Si0.5625Ge0.4375/Ge on Ge(001) was studied in HSE06 + SOC, where its conduction band offset of Ge with respect to Si0.5625Ge0.4375 equals 0.395 eV, its valence band offset of Si0.5625Ge0.4375 with respect to Ge equals -0.319 eV, its calculated energy gap of Si0.5625Ge0.4375 equals 0.640 eV and its calculated energy gap of Ge equals 0.716 eV.